DFT results

Na3CrF6 [P21/c] by r2SCAN+U (remark: the magnetic order is undecided) => magnetic moment per formula unit 3.0 μB
epsilon-Fe2O3 by r2SCAN+U => total magnetic moment 0.00 μB/formula unit
RbAuTe [Pmma] by r2SCAN => M_tot 0.00 μB per formula unit
Fe2Pt3Co [C2/m] by LDA (remark: another spin order may be lower) => net magnetic moment 8.80 μB/formula unit
Na4MgCo2O7 [C2] by r2SCAN+U => net magnetic moment 0.00 μB per formula unit
BaAl2Te4 [P4/nbm] by r2SCAN+rVV10 => total spin moment per formula unit 0.00 μB
PtFe2 [Fm-3m] by PBEsol (remark: another spin order may be lower) => magnetic moment 6.48 μB/formula unit
HfV2TiO8 [Cmm2] by PBE (remark: another spin order may be lower) => total spin moment 2.00 μB/formula unit
CaCu3O4 [Pm-3n] by r2SCAN => magnetic moment per formula unit 0.00 μB
NbV3Se6Te2 [P3m1] by r2SCAN+D3(BJ) (remark: another spin order may be lower) => total spin moment 3.85 μB per formula unit
MgGa2O(BO3)2 [R32] by r2SCAN => total magnetic moment 0.00 μB/formula unit
Ni2In-type Mn2Sn by revTPSS (remark: other calculations of this phase find no net moment) => magnetic moment 6.09 μB/formula unit
Mg3Sn [P63/mmc] by r2SCAN => magnetic moment 0.00 μB/formula unit
Cr2Rh3Zn [P4/mmm] by vdW-DF-C09 (remark: another spin order may be lower) => magnetic moment 5.28 μB/formula unit
MnCu6Ga2 [C2/m] by r2SCAN => total magnetic moment per formula unit 0.00 μB
Sr2HgS3 [Cmcm] by r2SCAN => magnetic moment per formula unit 0.00 μB
NaNb2Te4 [P3m1] by vdW-DF3-opt2 => magnetic moment 0.00 μB/formula unit
NiSeS [Pc] by r2SCAN+rVV10 => magnetic moment 0.00 μB per formula unit
IrNi5 [Cmmm] by BEEF-vdW => magnetic moment 3.76 μB/formula unit
CaV2Al4 [I4/mmm] by r2SCAN => M_tot 0.00 μB per formula unit
CrRh5Pt2 [I4/mmm] by r2SCAN => net moment per formula unit 0.52 μB
Tl2GeBr6 [Fm-3m] by r2SCAN+rVV10 => total magnetic moment 0.00 μB per formula unit
Li5CoN3 [C2/m] by r2SCAN => total magnetic moment per formula unit 0.00 μB
Cs2Sn2O3 [I213] by r2SCAN+rVV10 => magnetic moment per formula unit 0.00 μB